DFT results

1. Ba₂AuAl (space group #11): r²SCAN magnetization M 0.00 μ_B/atom
2. CuScOS (space group #129): r²SCAN magnetization M 0.00 μ_B/atom